monoclinic Mn₄Pd₈MgGaBi₂ in C2/m | r2SCAN | unit-cell volume (Z = 2): 528.8 Å³